Simulation summary

- NiTe4Ti2 in #13: r2SCAN magnetic moment 0.11 μB/formula unit
- CdI2-type HfSe2: optB86b-vdW magnetic moment 0.00 μB/formula unit